Calculated properties

trirutile zinc tantalate, C atom occupying an O lattice site (site 1 of 2), 8.33% C
functional: r²SCAN
net spin magnetisation per cell: 2 μB

CdAlSbSe [R3m, no. 160]
functional: PBEsol on HSE06 bands + SOC
electron mobility averaged over all directions at 300 K: 1122 cm²/(V s)
μ_e,ab (300 K): 1017 cm²/(V s)
μ_e along c at 300 K: 1330 cm²/(V s)
hole mobility μ_h at 300 K (averaged over directions): 269.8 cm²/(V s)
hole mobility in the ab plane at 300 K: 373.7 cm²/(V s)
300 K hole mobility along the crystallographic c axis: 61.80 cm²/(V s)

WMo3P6Sb2 [Cm, no. 8]
functional: PET-OMAD-S (machine-learned potential)
G_H: 92.88 GPa
E_Hill: 234.7 GPa
frequency of the highest optical mode at Γ in the computed cell: 438.7 cm^-1
Voigt-Reuss-Hill Poisson ratio ν_VRH: 0.264
longitudinal sound velocity v_l (polycrystalline): 6.093 km s⁻¹
transverse wave speed c_T in a polycrystalline solid: 3.452 km s⁻¹

RuCuSb6 [C2/m], 99Ru Mössbauer spectrum
functional: r2SCAN+rVV10
Ru isomer shift relative to Ru metal: -0.45 mm/s
Ru Mössbauer quadrupole coupling constant e²qQ: 0.20 mm/s
ruthenium electric field gradient (V_zz): 2.61 ×10²¹ V/m²
η_Q(Ru): 0.85

Ni(001)/CaWO4(112) interface
functional: r2SCAN+rVV10
remark: this method failed a lab check: a work of adhesion's change between two substrates
work of interfacial separation per unit area: 1.07 J m-2
interfacial work of adhesion (bounded above by 2γ of the metal): 1.07 J m-2
contact angle: 129 deg

Ti3Ge [Pm-3n, no. 223]
functional: mBEEF
calculated bandgap: 0.00 eV

BaAg2SiO3Se [Cmm2, no. 35], +2% biaxial strain in the (100) plane
functional: revPBE0
calculated bandgap: 1.92 eV

ordered Hf0.75Ti0.25O2 [P-1, no. 2], vacancy on the O sublattice, site 2i at 0.43 0.66 0.92
functional: r2SCAN with HSE06 band edges
remark: further charges may be stable
number of unpaired electrons per defect of charge +2: 0.00
number of unpaired electrons per defect of charge +1: 1

Fe6GaAl5 [Cmmm], (100) surface
functional: r²SCAN
workfunction: 4.53 eV

Rb2AcReN4 [Pmn21, no. 31]
functional: r²SCAN
Re–N nearest-neighbor distance: 1.80 Å
Ac–N nearest-neighbor distance: 2.38 Å
Rb–N nearest-neighbor distance: 2.67 Å

CsK2RhO4 [I-42m, no. 121]
functional: r²SCAN
electron eff. mass (ab plane): 5.8 m0
electron m* (∥ c): 12 m0

Cs2Ag2SiC3 [Pmm2]
functional: PBEsol
electron effective mass: 0.58 m0

scheelite-type rubidium pertechnetate, (101) slab
functional: r²SCAN
E_surf: 0.20 J m-2

Y2Ni2Zn [C2/c, no. 15]
functional: r²SCAN
elastic modulus c44: 25.4 GPa
elastic modulus c55: 39.7 GPa
elastic modulus c66: 30.4 GPa
elastic modulus c15: -11.3 GPa
elastic modulus c25: 8.7 GPa
elastic modulus c35: 0.7 GPa

SrZn4Ge3 [P4/mmm, no. 123], neutral vacancy on the Sr sublattice, 32-atom cell
functional: HSE06
electronic density of states near the Fermi level (within about 0.4 eV): 0.211 states/eV per atom

IrCu2Ga8 [C2/m, no. 12]
functional: r²SCAN
average atomic basin volume of iridium from Bader analysis: 22.1 Å³
average atomic basin volume of copper from Bader analysis: 14.4 Å³
average atomic basin volume of gallium from Bader analysis: 15.9 Å³